Simulation summary

Zr₃Pd₂CuZn₃ intermetallic [#189] was studied in DFT (r2SCAN), where its energy above the hull (EAH) equals 1 meV/atom, its atomisation energy per atom equals 4.23 eV atom⁻¹, its D(E_F) equals 0.64 per eV per atom, its unrenormalised electronic heat capacity coefficient equals 13.59 mJ/(mol K²) and its theoretical density equals 8.16 g/cm3. Within r²SCAN+rVV10, the strontium gold phosphide Sr₂AuP [#11] is found to have a heat capacity at constant volume (50 K) of 46.4 J/(mol K), a heat capacity at constant volume (100 K) of 77.6 J/(mol K), a heat capacity at constant volume (200 K) of 93.2 J/(mol K), a heat capacity at constant volume (298 K) of 96.8 J/(mol K), a heat capacity at constant volume (600 K) of 98.8 J/(mol K) and a heat capacity at constant volume (1000 K) of 99.6 J/(mol K). The (010) surface of VCo5 [Cmmm] (10.5 Å film) was studied in PBEsol+DMFT, where its electronic specific heat coefficient equals 55.338 mJ/(mol K²). CuIn3Ga3Ge2 [P-62m] was studied in DFT (r2SCAN), where its energy above the hull (EAH) equals 139 meV/atom, its atomisation energy per atom equals 2.94 eV atom⁻¹, its D(E_F) equals 0.37 per eV per atom, its unrenormalised electronic heat capacity coefficient equals 7.92 mJ/(mol K²) and its theoretical density equals 7.07 g/cm3. Within r²SCAN+rVV10, the scandium tin telluride Sc₄SnTe₃ [#139] is found to have an energy above the hull (EAH) of 39 meV/atom, an atomisation energy per atom of 4.67 eV atom⁻¹, a D(E_F) of 0.50 per eV per atom, an unrenormalised electronic heat capacity coefficient of 9.44 mJ/(mol K²), a theoretical density of 5.61 g/cm3 and a formation energy with SOC of -1.190 eV atom⁻¹. Sc₃IrCu₂Al₃ intermetallic [#189] was studied in DFT (r2SCAN), where its energy above the hull (EAH) equals 56 meV/atom, its atomisation energy per atom equals 4.84 eV atom⁻¹, its D(E_F) equals 0.77 per eV per atom, its unrenormalised electronic heat capacity coefficient equals 16.38 mJ/(mol K²), its theoretical density equals 5.82 g/cm3 and its formation energy with SOC equals -0.642 eV atom⁻¹. SrTeO4 [Pbcn] was studied in r²SCAN, harmonic, at constant volume, where its C_V(298 K) from r2SCAN harmonic phonons equals 112.8 J/(mol K). Within DFT (r2SCAN), the zirconium ruthenium nitride Zr₆RuN₄ [#63] is found to have an energy above the hull (EAH) of 35 meV/atom, an atomisation energy per atom of 6.95 eV atom⁻¹, a D(E_F) of 0.39 per eV per atom, an unrenormalised electronic heat capacity coefficient of 10.2 mJ/(mol K²) and a theoretical density of 7.47 g/cm3.